DFT results

When cubic Nb6PtGe [Pm-3] is calculated with r2SCAN+rVV10, the cell volume is 136.4 Å³ and the number of atoms in the cell is 8.
When MoB4 [Immm] is calculated with r2SCAN, the cell volume is 85.09 Å³ and the number of atoms in the cell is 10.
We ran PBE on 3C-SiC [F-43m] and found that its cell volume (Z = 4) is 83.84 Å³ and its volume per atom is 10.48 Å³.
We ran r2SCAN on tetragonal SmNi4Sn2 [I4/mcm] and found that its cell volume (Z = 4) is 454.4 Å³.